Task: estimate the r2SCAN+U result for NiFeO5P in Pnma, no. 62 (T/K = 300).
Answer: wavenumber below which vibrational modes carry 50% of the heat current 67 cm^-1 and wavenumber below which vibrational modes carry 90% of the heat current 199 cm^-1

Task: estimate the r²SCAN result for Ga5InZn in P4/mmm, no. 123.
Answer: intensity reflection coefficient at 450 nm 85 %, intensity reflection coefficient at 550 nm 87 %, intensity reflection coefficient at 633 nm 88 % and intensity reflection coefficient at 650 nm 88 %

Q: What does r²SCAN give for RhZr2Si in Amm2, no. 38?
A: The interband imaginary permittivity ε″ at 0.5 eV is 37, the interband imaginary permittivity ε″ at 0.75 eV is 37, the interband imaginary permittivity ε″ at 1 eV is 39, the interband imaginary permittivity ε″ at 1.25 eV is 38, the interband imaginary permittivity ε″ at 1.5 eV is 33 and the interband imaginary permittivity ε″ at 2 eV is 24.

Q: What does r2SCAN+SOC give for Bi2MnTe4 in R-3m?
A: The orbital moment of Bi for c-axis magnetisation is -0.002 μ_B, the orbital moment of Mn for c-axis magnetisation is 0.019 μ_B, the m_orb(Bi) for M ∥ a is -0.001 μ_B and the m_orb(Mn) for M ∥ a is 0.016 μ_B.

Task: estimate the MACE-MPA-0+D3(BJ) (machine-learned potential) result for Cs3BO3 in P6_3/m, no. 176.
Answer: lowest zone-center optical phonon frequency (negative if imaginary) 42.85 cm^-1

Task: estimate the r²SCAN result for NiZrH in Cmcm, no. 63.
Answer: density of states at the Fermi energy 0.47 per eV per atom

Task: estimate the r2SCAN+rVV10 result for IrSrSb in C2/m, no. 12.
Answer: DOS at the Fermi level (SOC included) 0.34 per eV per atom

Task: estimate the r2SCAN+rVV10 shifted to the HSE06 gap result for SnS in R3m, no. 160.
Answer: calculated absorption onset relative to the band gap 0.01 eV, energy at which direct absorption first reaches 10 per micrometre 0.75 eV, absorption coefficient at 589 nm from direct transitions 46 per μm and ideal solar cell efficiency η (thickness L = 0.5 μm, direct absorption) 3.7 %

Task: estimate the r²SCAN result for Ni4MgAs2 in P4_2/mnm, no. 136.
Answer: hyperbolic window width 0.00 eV and mean imaginary part of the interband dielectric function from 800 to 2500 nm 50

Q: What does r²SCAN give for PdCaN in P4_2/mmc, no. 131?
A: The bulk modulus B0 is 104 GPa.

Task: estimate the r2SCAN+rVV10 result for C10H24Br3HgN in P-1.
Answer: 2p-projected electron count per C site in the occupied bands 3.1, centroid of the occupied C 2p PDOS (E_VBM = 0) -4.55 eV, 4p-projected electron count per Br site in the occupied bands 5.6 and centroid of the occupied Br 4p PDOS (E_VBM = 0) -0.98 eV

Task: estimate the r²SCAN result for EuGe2-type BaSi2.
Answer: bare plasma frequency ωpl 3.46 eV, Fermi velocity vF (rms) 6.47 ×10⁵ m/s, figure of merit ρ0λ 27.8 ×10⁻¹⁶ Ω m², minimum plasma energy ħω_p 2.94 eV, ħω_p (max) 3.69 eV and resistivity × MFP along the best axis 25.4 ×10⁻¹⁶ Ω m²

Q: What does PET-OMat-S (machine-learned potential) give for Ta2Cu in Fmmm?
A: The E_f is 0.07 eV atom⁻¹.

Q: What does HSE06+SOC give for free carriers (electrons) in MoW3Se8 in P-6m2, no. 187?
A: The thermoelectric power (TEP) at 300 K with doping of 1e+18 per cubic centimetre is -536 μV/K, the thermoelectric power (TEP) at 300 K with doping of 1e+19 per cubic centimetre is -343 μV/K, the thermoelectric power (TEP) at 300 K with doping of 1e+20 per cubic centimetre is -171 μV/K and the thermoelectric power (TEP) at 300 K with doping of 1e+21 per cubic centimetre is -47 μV/K.

Task: estimate the r²SCAN result for CrTa3 in P4/mmm, no. 123.
Answer: normalized volume derivative of the magnetic moment, (V/M)(dM/dV) 6.54 and bulk modulus of elasticity 201 GPa

Q: What does r²SCAN give for GaRuNi6 in Fmmm, no. 69?
A: The bare Drude plasma energy is 4.04 eV, the lowest of the three principal unscreened plasma energies is 3.53 eV, the −Re(ε)/Im(ε) at a wavelength of 633 nm is 0.49, the total solar absorptance of an opaque surface is 31 %, the VLT (10 nm film) is 18 % and the hyperbolic window width is 0.00 eV.

Q: What does r2SCAN+rVV10 give for RbTl2HCl4 in Fmm2?
A: The energy above the convex hull is 92 meV/atom, the cohesive energy is 2.91 eV atom⁻¹, the ρ is 4.14 g/cm³ and the formation energy E_f calculated with spin–orbit coupling (SOC) is -1.223 eV atom⁻¹.

Task: estimate the HSE12s result for AlRhTa4 in I422, no. 97.
Answer: calculated band gap 0.00 eV

Q: What does r2SCAN+rVV10 with HSE06 band edges give for Ag(111) on a Sr3V2O8(0001) substrate (remark: this method failed a lab check: a barrier's change between two metals on one substrate)?
A: The electron Schottky barrier is 2.47 eV and the hole Schottky barrier is 2.76 eV.

Task: estimate the AK13 result for TiSi4C5 in P3m1, no. 156.
Answer: calculated band gap 1.56 eV

Task: estimate the r2SCAN+rVV10 result for C14H12Br2O6Zn in C2/c, no. 15.
Answer: effective electron mass in the b direction 1.6 mₑ and conduction-band effective mass along a 6.8 mₑ

Task: estimate the r²SCAN result for Sn4Al in P2/c, no. 13.
Answer: bare plasma frequency ωpl 6.25 eV, Fermi velocity vF (rms) 9.18 ×10⁵ m/s, figure of merit ρ0λ 12.5 ×10⁻¹⁶ Ω m², minimum plasma energy ħω_p 5.75 eV, ħω_p (max) 6.78 eV and resistivity × MFP along the best axis 10.7 ×10⁻¹⁶ Ω m²

Task: estimate the MACE-MPA-0 (machine-learned potential) result for CoB in Pnma, no. 62 (+1.6% biaxial (001) strain at constant perpendicular cell length).
Answer: lowest zone-center optical phonon frequency (negative if imaginary) 156.7 cm^-1

Task: estimate the r2SCAN+rVV10 result for the (0001) surface of CoK6Se4 in P6_3mc, no. 186 (a half-occupied layer of K termination above 3 K and Se and, on the other side, a half-occupied layer of K termination above Co).
Answer: surface energy averaged over both terminations 0.42 J/m^2 and mean tensile surface stress averaged over in-plane directions -0.1 N/m